DFT results

1. Sc6Co4NiPd in I4/mmm: HSE06 (remark: another spin order may be lower) magnetic moment 1.76 μB/formula unit
2. UTi7N8 in Fm-3m: r²SCAN magnetic moment 1.46 μB/formula unit
3. Ag16OsTa15O48 in R-3: r²SCAN magnetic moment 0.00 μB/formula unit
4. HfVPtS6 in P3m1: HSE06 (remark: another spin order may be lower) magnetic moment 1.00 μB/formula unit